First-principles data

Task: estimate the PBE result for ordered SnS0.5Se0.5 (space group R-3m, #166).
Answer: G_VRH 29.70 GPa, E_Hill 74.62 GPa, elastic stiffness constant C11 88.56 GPa, elastic stiffness constant C12 26.83 GPa, elastic stiffness constant C13 38.11 GPa and elastic stiffness constant C33 75.90 GPa

Q: What does r2SCAN give for VMnOs2 (space group Fm-3m)?
A: The calculated density is 14.88 g/cm3, the cohesive energy (E_coh) is 6.27 eV per atom and the electronic DOS g(EF) is 0.48 per eV per atom.

Task: estimate the r2SCAN+U result for Pd2NiO3 (space group P4/mmm, #123).
Answer: calculated density 7.22 g/cm3, energy relative to competing phases 398 meV atom⁻¹ and electronic DOS g(EF) 0.32 per eV per atom

Q: What does PBEsol give for Ta2ZrC2 (space group R-3m, #166)?
A: The calculated density is 11.96 g/cm3 and the electronic DOS g(EF) is 0.20 per eV per atom.

Task: estimate the r2SCAN+D4 result for PtTe2 (space group P-3m1, #164).
Answer: area-normalized exfoliation energy 23.1 meV/Å^2

Q: What does PBEsol give for ordered Cd0.5Zn0.5Te (space group P3m1, #156)?
A: The computed max. energy gap near EF is 0.696 eV and the computed highest occupied to lowest unoccupied eigenvalue gap is 0.696 eV.

Q: What does PBE give for the CH2-bridged silicon dimer functionalized with H3CO (left) and CH3 (right)?
A: The combined strain and steric hindrance energy is 0.97 eV per dimer and the ionisation energy is 3.46 eV.

Task: estimate the GLLB-SC result for a 2D form of SnO.
Answer: mh* (harmonic average over directions) 1.171 m_0

Q: What does r2SCAN+D3(BJ) give for a 2D form of SnCuO2 (space group P4mm, #99) (number of layers: 2)?
A: The cleavage energy Ecl is 0.33 J/m².

Task: estimate the r2SCAN result for BaBe2(PO4)2 (space group P-3).
Answer: calculated density 3.48 g/cm3, energy relative to competing phases -67 meV atom⁻¹ and cohesive energy (E_coh) 5.94 eV per atom
Experiment gives BaBe2(PO4)2 (minjiangite, P6/mmm) a density of 3.49 g/cm³ (single crystal, calculated from X-ray cell).

Q: What does revTPSS give for zinc-blende ZnO?
A: The computed direct gap Eg,dir is 0.566 eV.
In experiments on it, the band gap is 3.27 eV (zinc blende).

Q: What does HSE06 give for TaAg3Te4 (space group P-43m, #215)?
A: The heat of formation is -0.34 eV per atom.

Q: What does HSE06 give for BaN (space group C2/m)?
A: The magnetic moment is 0.17 μB/atom.

Q: What does r2SCAN give for BeGa2S4 (space group Pc)?
A: The magnetic moment is 0.00 μB/atom.

Q: What does PBEsol with the coupling to phonons give for NiLaSr2 (space group Cmcm, #63)?
A: The Sommerfeld constant γ is 11.36 mJ/(mol K²).

Q: What does PBEsol give for a thin film exposing the (100) face of ordered Hf0.5Ti0.5Ge0.5Si1.5 (film thickness ~9 Å, plane indexed on the ordered lattice, Pd replacing the outermost Ge atoms)?
A: The average DOS within approximately ±0.2 eV of the Fermi level is 0.558 states/eV per atom.

Q: What does PBEsol give for CaSi2 (space group I4/mmm, #139)?
A: The average DOS within approximately ±0.2 eV of the Fermi level is 0.406 states/eV per atom and the mean Fermi speed is 6.783 10⁵ m/s.

Q: What does PBE give for a (110) slab of V2CN (space group P4/mmm, #123) (6.2 Å thick)?
A: The average DOS within approximately ±0.2 eV of the Fermi level is 0.906 states/eV per atom.

Q: What does r2SCAN+rVV10 give for ordered K0.5Li0.5NbO3 (space group R3, #146)?
A: The volume per atom is 12.3 Å³ per atom.

Q: What does rev-vdW-DF2 give for TaI2Br3 (space group Pmmn, #59)?
A: The calculated density is 4.64 g/cm3 and the energy relative to competing phases is 63 meV atom⁻¹.

Task: estimate the PET-OMat-S (machine-learned potential) result for IrRh2Co (space group Pmm2, #25).
Answer: B0 221 GPa

Task: estimate the r2SCAN+rVV10 result for MnO6H3As (space group P21, #4).
Answer: heat of formation -1.37 eV per atom

Task: estimate the PBEsol result for delafossite AlCuO2 (space group R-3m, #166) (12 GPa).
Answer: relative change in volume ΔV/V0 -5.925 %

Task: estimate the MACE-MPA-0+D3(BJ) (machine-learned potential) result for a sheet of rhombohedral BiI3 (space group R-3) (3 layers).
Answer: cleavage energy Ecl 0.21 J/m²